r²SCAN+rVV10 gives ZrTe2Br2 (space group C2/m) an electron effective mass along [10−1] of 0.12 m_e, an effective mass of electrons at an angle of 4° to [101] of 2.3 m_e and an electron effective mass along b of 2.7 m_e. r²SCAN with HSE06 band edges predicts that Ni_Ta in alumotantite (aluminum tantalate) (remark: further charges may be stable) has a ZPL (e⁻ capture at q = -2) of 2.64 eV, a lattice reorganization energy λ (e⁻ capture, initial q = -2) of 0.81 eV, an average phonon energy for electron capture in charge state -2 of 84 meV, a lower-bound Huang-Rhys factor for capture of an electron by the defect with charge -2 of 9.7, a classical nonradiative multiphonon (NMP) barrier for electron capture in charge state -2 of 1.02 eV and a luminescence band maximum for radiative capture of an electron by the defect with charge -2 of 1.82 eV.